Simulation summary

Crystal	Space group	Theory	Result
NiAgCu2	R-3m	PBEsol	cell volume V (hexagonal axes, 12 atoms) 150.6 Å³
MnZnB	Cmmm	r2SCAN+rVV10	cell volume V 129.5 Å³; number of atoms in the cell 12
CaYGaO4	I4mm	PBE	cell volume V (14 atoms) 172.1 Å³; volume per atom 12.30 Å³
TiNbRu3Ag	Amm2	PBEsol	cell volume V (Z = 2) 177.1 Å³
NaMg3InTe5	C222_1	r2SCAN+rVV10	cell volume V 1396 Å³; number of atoms in the cell 40
Mo2Rh3Co3	Amm2	PET-OMat-S (machine-learned potential)	cell volume V (Z = 2) 208.7 Å³
TiSiO4	I-4m2	PBEsol	cell volume V 119.9 Å³; number of formula units Z 2; volume per atom 9.994 Å³
SrAg2GeS3Se	P2_1	HSE06	cell volume V 379.2 Å³; number of atoms in the cell 16
In3Al7Sb10	C222	r2SCAN+rVV10	cell volume V 1228 Å³; number of formula units Z 2
BiBr3	R-3	rVV10	cell volume V (hexagonal axes) 846.5 Å³; number of atoms in the cell 24; volume per atom 35.27 Å³
Mn13Fe2	P-42_1m	r2SCAN	cell volume V 410.1 Å³; number of atoms in the cell 30; volume per atom 13.67 Å³
Cs2HgGeSe4	I-42m	r2SCAN	cell volume V (Z = 2) 531.5 Å³
AuCu2Zn	P4/mmm	r2SCAN	cell volume V 54.09 Å³; number of formula units Z 1; volume per atom 13.52 Å³
CuAu-I ordered InGaAs2	-	rev-vdW-DF2	cell volume V 106.8 Å³; number of formula units Z 1
BaSrO2	R-3m	r2SCAN	cell volume V (hexagonal axes) 229.9 Å³; number of formula units Z 3; volume per atom 19.16 Å³
NaAg4Cl5	I4/mmm	HISS+SOC	cell volume V 436.7 Å³; number of atoms in the cell 20